Simulation summary

Calculations on lanthanum indate (LaInO<sub>3</sub>) (space group #167) with r2SCAN yield an electric field gradient V<sub>zz</sub> at La of 20.7 ×10²¹ V/m², a η<sub>Q</sub>(La) of 0.00, an absolute value of eQV_zz/h at the lanthanum nucleus of 103 MHz, a highest La NQR frequency of 22.1 MHz, an electric field gradient V<sub>zz</sub> at In of 3.07 ×10²¹ V/m² and a η<sub>Q</sub>(In) of 0.00. With r²SCAN+U, we obtain for SrFeF<sub>4</sub> (space group #140) an electric field gradient V<sub>zz</sub> at Sr of 2.97 ×10²¹ V/m², a η<sub>Q</sub>(Sr) of 0.00, an absolute value of eQV_zz/h at the strontium nucleus of 21.9 MHz, a highest Sr NQR frequency of 3.65 MHz, an electric field gradient V<sub>zz</sub> at Fe of -5.37 ×10²¹ V/m² and a η<sub>Q</sub>(Fe) of 0.64. Calculations on NbCo<sub>2</sub>Ir (space group #63) with r2SCAN yield an electric field gradient V<sub>zz</sub> at Nb of 2.25 ×10²¹ V/m², a η<sub>Q</sub>(Nb) of 1, an absolute value of eQV_zz/h at the niobium nucleus of 17.4 MHz, a highest Nb NQR frequency of 2.65 MHz, an electric field gradient V<sub>zz</sub> at Co of 2.41 ×10²¹ V/m² and a η<sub>Q</sub>(Co) of 0.49. With r2SCAN, we obtain for V<sub>2</sub>Mn<sub>3</sub>CoGa<sub>2</sub> (space group #160) an electric field gradient V<sub>zz</sub> at Co of 0.75 ×10²¹ V/m², a η<sub>Q</sub>(Co) of 0.00, an absolute value of eQV_zz/h at the cobalt nucleus of 7.60 MHz and a highest Co NQR frequency of 1.63 MHz.